{"compound": "ZrLa2MgO6", "space_group": "#148", "method": "B3LYP", "unit cell volume (hexagonal axes, 30 atoms) [Å³]": 405.2}
{"compound": "YAgAl", "space_group": "P-6m2", "method": "DFT (PBEsol)", "volume of the unit cell [Å³]": 125.8, "number of atoms in the cell": 6}
{"compound": "Nb3CuO8", "space_group": "#14", "method": "vdW-DF2", "unit cell volume (48 atoms) [Å³]": 604.8, "volume per atom [Å³]": 12.60}
{"compound": "D019 GaFe3", "method": "WC", "volume of the conventional unit cell (Z = 2) [Å³]": 94.07}
{"compound": "Nb3Ti", "space_group": "#71", "method": "DFT-LDA", "volume of the conventional unit cell [Å³]": 133.6, "number of atoms in the cell": 8, "volume per atom [Å³]": 16.69}
{"compound": "Pb4CCl4", "space_group": "#139", "method": "DFT (PBEsol)", "unit-cell volume [Å³]": 437.4, "number of formula units Z": 2, "volume per atom [Å³]": 24.30}
{"compound": "AlPt4Y", "space_group": "#65", "method": "r2SCAN meta-GGA", "volume of the conventional unit cell [Å³]": 210.4, "number of atoms in the cell": 12}
{"compound": "MnCaO2", "space_group": "#227", "method": "r2SCAN meta-GGA", "cell volume V [Å³]": 778.9, "number of formula units Z": 16}
{"compound": "InCdPS", "space_group": "#160", "method": "SG4", "volume of the conventional unit cell (hexagonal axes) [Å³]": 300.8, "number of formula units Z": 3}
{"compound": "VAg2CsO4", "space_group": "#121", "method": "r2SCAN meta-GGA", "unit cell volume [Å³]": 267.0, "number of formula units Z": 2}
{"compound": "BiHfSrN", "space_group": "#129", "method": "HSE06 hybrid DFT", "unit cell volume (Z = 2) [Å³]": 208.7}
{"compound": "aluminium", "space_group": "#139", "method": "RPBE", "unit-cell volume (2 atoms) [Å³]": 33.67}
{"compound": "SiSn", "space_group": "#166", "method": "PET-MAD-S 1.6 (machine-learned potential)", "unit cell volume (hexagonal axes) [Å³]": 327.1, "number of formula units Z": 6}
{"compound": "olivine cadmium orthogermanate", "method": "r2SCAN meta-GGA", "conventional cell volume [Å³]": 385.8, "number of formula units Z": 4}
{"compound": "SnSi7", "space_group": "#8", "method": "GFN1-xTB (tight binding)", "volume of the unit cell [Å³]": 368.1, "number of formula units Z": 2}
{"compound": "CoRu2", "space_group": "#187", "method": "PET-OMat-S (machine-learned potential)", "volume of the conventional unit cell (Z = 2) [Å³]": 77.07}
{"compound": "bismuth orthoniobate", "space_group": "#88", "method": "r2SCAN meta-GGA", "unit cell volume (Z = 4) [Å³]": 321.3}
{"compound": "UGdLiF8", "space_group": "#82", "method": "r2SCAN+U", "volume of the conventional unit cell [Å³]": 310.9, "number of formula units Z": 2, "volume per atom [Å³]": 14.13}
{"compound": "K2Ca2AsSb", "space_group": "P4mm", "method": "LAK", "conventional cell volume [Å³]": 218.7, "number of formula units Z": 1}
{"compound": "V4Zn2O9", "space_group": "#1", "method": "r2SCAN+U+rVV10", "cell volume [Å³]": 300.0, "number of atoms in the cell": 30}
{"compound": "PtFeNi2", "space_group": "#123", "method": "DFT (PBEsol)", "unit cell volume [Å³]": 47.82, "number of formula units Z": 1, "volume per atom [Å³]": 11.96}
{"compound": "MgBa2AsP", "space_group": "#36", "method": "r2SCAN+rVV10", "conventional cell volume (Z = 4) [Å³]": 623.2}
{"compound": "gallium monoarsenide", "space_group": "#166", "method": "DFT (PBEsol)", "unit cell volume (hexagonal axes, Z = 6) [Å³]": 276.0}
{"compound": "zinc aluminum sulfide", "space_group": "#227", "method": "DFT-LDA", "conventional cell volume [Å³]": 979.4, "number of formula units Z": 8}